r2SCAN gives PdCuLi₂O₄ (space group P2/m, no. 10) an effective hole mass 3° away from the [101] direction of 3.1 m_0, a mh* along b of 3.5 m_0 and an effective hole mass 7° away from the [101̄] direction of 22 m_0.
r²SCAN+rVV10 with HSE06 band edges gives P21/c SrBiO3(10-1) on C2/m BaBiO3(10-1) a barrier height for holes going from the film to the substrate of -0.33 eV and a barrier height for electrons going from the substrate to the film of 0.17 eV.